First-principles data

tetragonal Pb4SbAsBr2 (I-4m2) (+4.5% biaxial strain in the (001) plane, other dimensions held) was studied in WC, where its strain energy equals 39.84 meV/atom and its ⟨σ_∥⟩ (tension positive) equals 3.894 GPa.
tetragonal AgInS2 (-1.5% biaxial strain in the (001) plane) was studied in PBEsol, where its strain energy equals 1.676 meV/atom and its ⟨σ_∥⟩ (tension positive) equals -0.722 GPa.
Within PET-OMAD-S (machine-learned potential), trigonal Ag3PO4 (P-3m1) (+1% uniaxial strain along [11-20], other dimensions held) is found to have a strain energy of 0.583 meV/atom and a stress along the uniaxial loading direction (positive for tension) of 1.358 GPa.
orthorhombic Cu2CrSiSe4 (Pmn21) (+2.4% biaxial strain in the (100) plane) was studied in PET-OMat-S (machine-learned potential), where its strain energy equals 6.682 meV/atom and its ⟨σ_∥⟩ (tension positive) equals 1.970 GPa.
orthorhombic MnPt4CoNi3 (Imm2) (+1% biaxial strain in the (001) plane) was studied in MACE-MPA-0 (machine-learned potential), where its strain energy equals 2.859 meV/atom and its ⟨σ_∥⟩ (tension positive) equals 3.347 GPa.
Within MEAM (force field), rhombohedral FeCo2Ni2 (R3m) (+0.75% biaxial strain in the (0001) plane) is found to have a strain energy of 1.369 meV/atom and a ⟨σ_∥⟩ (tension positive) of 2.567 GPa.
tetragonal Sc3InN4 (P4/mmm) (+0.5% uniaxial strain along [001]) was studied in r²SCAN, where its strain energy equals 0.229 meV/atom and its stress along the uniaxial loading direction (positive for tension) equals 1.449 GPa.
Within PET-OMat-S (machine-learned potential), tetragonal KNaCdSnS4 (I-4) (+2.25% shear strain between [100] and [001]) is found to have a strain energy of 0.574 meV/atom and a τ_shear of 0.287 GPa.
Ca2MgPAs (Cmc21) (+2.4% biaxial strain in the (010) plane, other dimensions held) was studied in r²SCAN, where its strain energy equals 10.42 meV/atom and its ⟨σ_∥⟩ (tension positive) equals 2.693 GPa.
HgTe (F-43m) (-1.5% uniaxial strain along [110], other dimensions held) was studied in TM, where its strain energy equals 1.405 meV/atom and its stress along the uniaxial loading direction (positive for tension) equals -0.879 GPa.
rhombohedral Ga2PSb (R3m) (+2.4% biaxial strain in the (0001) plane, other dimensions held) was studied in MACE-MPA-0 (machine-learned potential), where its strain energy equals 11.71 meV/atom and its ⟨σ_∥⟩ (tension positive) equals 2.970 GPa.
Within MACE-MPA-0 (machine-learned potential), tetragonal Cr8Co (I4/mmm) (+4.5% biaxial strain in the (001) plane) is found to have a strain energy of 55.55 meV/atom and a ⟨σ_∥⟩ (tension positive) of 15.98 GPa.
Within PBEsol, monoclinic Mg4STe3 (Cm) (+2% biaxial strain in the (001) plane, other dimensions held) is found to have a strain energy of 6.460 meV/atom and a ⟨σ_∥⟩ (tension positive) of 1.644 GPa.
beta1-Cu3Al (Fm-3m) (+1.5% uniaxial strain along [111], other dimensions held) was studied in PET-OMat-S (machine-learned potential), where its strain energy equals 2.202 meV/atom and its stress along the uniaxial loading direction (positive for tension) equals 3.724 GPa.
X2-Sc2SiO5 (C2/c) (+1.5% biaxial strain in the (001) plane, other dimensions held) was studied in PBEsol, where its strain energy equals 5.486 meV/atom and its ⟨σ_∥⟩ (tension positive) equals 5.159 GPa.
orthorhombic In2AlBAs4 (Amm2) (+2.25% biaxial strain in the (001) plane) was studied in r2SCAN0, where its strain energy equals 8.335 meV/atom and its ⟨σ_∥⟩ (tension positive) equals 2.551 GPa.
rhombohedral PtNi2Ge4 (R-3m) (+2.4% biaxial strain in the (0001) plane, other dimensions held) was studied in PET-OMat-S (machine-learned potential), where its strain energy equals 15.02 meV/atom and its ⟨σ_∥⟩ (tension positive) equals 5.979 GPa.
β-V2O5 (+1.2% uniaxial strain along [100]) was studied in rVV10, where its strain energy equals 0.732 meV/atom and its stress along the uniaxial loading direction (positive for tension) equals 1.620 GPa.
Within rVV10, tetradymite (Bi2Te2S) (R-3m) (-3% uniaxial strain along [11-20]) is found to have a strain energy of 5.286 meV/atom and a stress along the uniaxial loading direction (positive for tension) of -1.737 GPa.
cubic YPtSb (F-43m) (-1.5% uniaxial strain along [111]) was studied in PET-OMAD-S (machine-learned potential), where its strain energy equals 2.286 meV/atom and its stress along the uniaxial loading direction (positive for tension) equals -2.125 GPa.
Within MACE-MPA-0 (machine-learned potential), Mn4Co8SnPb3 (Pm-3m) (-0.8% uniaxial strain along [001]) is found to have a strain energy of 0.292 meV/atom and a stress along the uniaxial loading direction (positive for tension) of -0.830 GPa.
Within r²SCAN, MgCdZn2TeSe3 (Cm) (+0.75% shear strain between [010] and [001]) is found to have a strain energy of 0.104 meV/atom and a τ_shear of 0.168 GPa.
Within PET-OMat-S (machine-learned potential), monoclinic FePt5 (C2/m) (-2% biaxial strain in the (100) plane) is found to have a strain energy of 8.436 meV/atom and a ⟨σ_∥⟩ (tension positive) of -3.936 GPa.
Within PET-OMAD-S (machine-learned potential), HfTiCSi (Pm) (+1% biaxial strain in the (100) plane) is found to have a strain energy of 2.864 meV/atom and a ⟨σ_∥⟩ (tension positive) of 3.247 GPa.
Within PBEsol, CdCN2 (R-3m) (-1.5% uniaxial strain along [11-20]) is found to have a strain energy of 0.757 meV/atom and a stress along the uniaxial loading direction (positive for tension) of -1.248 GPa.
Within PBEsol, trigonal NaInSnF6 (P312) (+1% biaxial strain in the (0001) plane) is found to have a strain energy of 0.496 meV/atom and a ⟨σ_∥⟩ (tension positive) of 0.439 GPa.
trigonal Al3PAs2 (P3m1) (+2.4% biaxial strain in the (0001) plane) was studied in PBEsol, where its strain energy equals 12.65 meV/atom and its ⟨σ_∥⟩ (tension positive) equals 3.728 GPa.
orthorhombic Hf2ZrTiO8 (Cmm2) (+1.2% biaxial strain in the (001) plane) was studied in CHGNet 0.3.0 (machine-learned potential), where its strain energy equals 3.603 meV/atom and its ⟨σ_∥⟩ (tension positive) equals 3.859 GPa.
monoclinic AlInSi2S6 (Cm) (+2.4% uniaxial strain along [100]) was studied in r2SCAN+D3(BJ), where its strain energy equals 1.451 meV/atom and its stress along the uniaxial loading direction (positive for tension) equals 0.868 GPa.
Within r²SCAN, cubic Pt7Pb (Fm-3m) (-1% biaxial strain in the (110) plane) is found to have a strain energy of 1.677 meV/atom and a ⟨σ_∥⟩ (tension positive) of -1.692 GPa.
orthorhombic HgMgSe2 (Pmc21) (+3.6% biaxial strain in the (001) plane) was studied in LDA, where its strain energy equals 15.94 meV/atom and its ⟨σ_∥⟩ (tension positive) equals 2.537 GPa.
Within PBEsol, orthorhombic Cd3HgTe4 (Fmm2) (+1.5% uniaxial strain along [110], other dimensions held) (remark: doubtful: it relaxed to a cell whose proportions differ from the given one's by over 8%) is found to have a strain energy of 1.333 meV/atom and a stress along the uniaxial loading direction (positive for tension) of 0.950 GPa.